Calculated properties

monoclinic Pt2NiGe3 [C2/m] by DFT-r2SCAN => energy above hull (E_hull) 29 meV per atom, cohesive energy 4.99 eV atom⁻¹, N(EF) 0.38 per eV per atom, unenhanced Sommerfeld coefficient γ 5.40 mJ/(mol K²), D_calc 11.52 g/cm^3, E_form (SOC) -0.363 eV atom⁻¹
tetragonal Mg2ScCSb [P4/mmm] by DFT-r2SCAN => energy above hull (E_hull) 0.0 meV per atom, cohesive energy 4.04 eV atom⁻¹, N(EF) 0.10 per eV per atom, unenhanced Sommerfeld coefficient γ 1.15 mJ/(mol K²), D_calc 4.26 g/cm^3, E_form (SOC) -0.514 eV atom⁻¹
rhombohedral Cu2Pd2Sb [R-3m] by DFT-r2SCAN => energy above hull (E_hull) 88 meV per atom, cohesive energy 3.89 eV atom⁻¹, N(EF) 0.34 per eV per atom, unenhanced Sommerfeld coefficient γ 4.05 mJ/(mol K²), D_calc 10.23 g/cm^3, E_form (SOC) -0.174 eV atom⁻¹
orthorhombic PdNi2Mo [Pmmm] by DFT-r2SCAN => energy above hull (E_hull) 89 meV per atom, cohesive energy 4.73 eV atom⁻¹, N(EF) 0.84 per eV per atom, unenhanced Sommerfeld coefficient γ 7.92 mJ/(mol K²), D_calc 10.39 g/cm^3
orthorhombic SnAu3Sr2 [Pmm2] by DFT-r2SCAN => energy above hull (E_hull) 36 meV per atom, cohesive energy 3.62 eV atom⁻¹, N(EF) 0.33 per eV per atom, unenhanced Sommerfeld coefficient γ 4.74 mJ/(mol K²), D_calc 9.32 g/cm^3, E_form (SOC) -0.767 eV atom⁻¹
orthorhombic Ga8Ir3Dy3 [Immm] by DFT-r2SCAN (remark: 4f levels left out) => energy above hull (E_hull) 57 meV per atom, N(EF) 0.43 per eV per atom, unenhanced Sommerfeld coefficient γ 14.3 mJ/(mol K²), D_calc 10.79 g/cm^3, E_form (SOC) -0.749 eV atom⁻¹
orthorhombic Zn6MgSc5 [Immm] by DFT-r2SCAN => energy above hull (E_hull) 12 meV per atom, cohesive energy 2.93 eV atom⁻¹, N(EF) 0.59 per eV per atom, unenhanced Sommerfeld coefficient γ 16.7 mJ/(mol K²), D_calc 4.87 g/cm^3
tetragonal NiCaGe2Si [I4mm] by DFT-r2SCAN => energy above hull (E_hull) 88 meV per atom, cohesive energy 4.27 eV atom⁻¹, N(EF) 0.32 per eV per atom, unenhanced Sommerfeld coefficient γ 3.80 mJ/(mol K²), D_calc 5.20 g/cm^3
V3CS3 [P21/m] by DFT-r2SCAN => energy above hull (E_hull) 188 meV per atom, cohesive energy 5.30 eV atom⁻¹, N(EF) 0.24 per eV per atom, unenhanced Sommerfeld coefficient γ 3.92 mJ/(mol K²), D_calc 4.35 g/cm^3
tetragonal Ga4AuPt3Ba2 [P-4m2] by DFT-r2SCAN => energy above hull (E_hull) 42 meV per atom, cohesive energy 4.40 eV atom⁻¹, N(EF) 0.53 per eV per atom, unenhanced Sommerfeld coefficient γ 12.5 mJ/(mol K²), D_calc 10.34 g/cm^3, E_form (SOC) -0.788 eV atom⁻¹
orthorhombic CuPSe [Pnma] by DFT-r2SCAN => energy above hull (E_hull) 6 meV per atom, cohesive energy 3.45 eV atom⁻¹, N(EF) 0.18 per eV per atom, unenhanced Sommerfeld coefficient γ 1.29 mJ/(mol K²), D_calc 4.97 g/cm^3
tetragonal RuMnZrHf [P4mm] by DFT-r2SCAN => energy above hull (E_hull) 112 meV per atom, cohesive energy 5.78 eV atom⁻¹, N(EF) 0.74 per eV per atom, unenhanced Sommerfeld coefficient γ 7.00 mJ/(mol K²), D_calc 10.11 g/cm^3, E_form (SOC) -0.389 eV atom⁻¹
tetragonal Ru2VHf3 [P4/mmm] by DFT-r2SCAN => energy above hull (E_hull) 0.0 meV per atom, cohesive energy 6.66 eV atom⁻¹, N(EF) 0.23 per eV per atom, unenhanced Sommerfeld coefficient γ 3.24 mJ/(mol K²), D_calc 12.5 g/cm^3, E_form (SOC) -0.615 eV atom⁻¹
cubic Rh12Ce4Si [Im-3m] by DFT-r2SCAN => energy above hull (E_hull) 0.0 meV per atom, cohesive energy 5.80 eV atom⁻¹, N(EF) 0.94 per eV per atom, unenhanced Sommerfeld coefficient γ 37.7 mJ/(mol K²), D_calc 10.81 g/cm^3
orthorhombic Zr4CO [Pnc2] by DFT-r2SCAN => energy above hull (E_hull) 70 meV per atom, cohesive energy 6.84 eV atom⁻¹, N(EF) 0.66 per eV per atom, unenhanced Sommerfeld coefficient γ 9.36 mJ/(mol K²), D_calc 6.61 g/cm^3
tetragonal InZnCu2S4 [I-42m] by DFT-r2SCAN => energy above hull (E_hull) 19 meV per atom, cohesive energy 3.56 eV atom⁻¹, N(EF) 0.56 per eV per atom, unenhanced Sommerfeld coefficient γ 10.56 mJ/(mol K²), D_calc 4.57 g/cm^3